Computed values

r2SCAN+rVV10 predicts that P6₃/mmc Pt₂B(0001)/R3̄c Al₂O₃(011̄2) has a shortest nearest-neighbor distance across the interface of 2.15 Å and an interface dipole barrier of 0.877 eV. OFR2 predicts that LaIr₂Al₃ (space group Cmcm, orthorhombic) has a DOS near EF (about ±0.4 eV) of 0.465 states/eV per atom. r2SCAN meta-GGA predicts that CaMgIn (space group P4/nmm, tetragonal) has an enthalpy of formation of -0.4 eV per atom. r2SCAN meta-GGA gives Hf₃CuAu₂Al₃ (space group P6̄2m, hexagonal) a density of states at the Fermi level with spin-orbit coupling of 0.32 per eV per atom.